Simulation summary

Crystal & Space group & Functional & Result \\
\hline
CrTa$_2$O$_6$ & P2$_1$/c & DFT-HSE06 & theoretical minimum direct energy gap 1.59 eV; theoretical band gap with SOC 1.37 eV \\
C$_{14}$H$_{15}$N$_3$ & P$\bar{1}$ & r2SCAN+rVV10 & theoretical minimum direct energy gap 1.28 eV \\